Simulation summary

MnFe2O5 in Cmcm; r²SCAN+U; V/N 11.0 Å^3/atom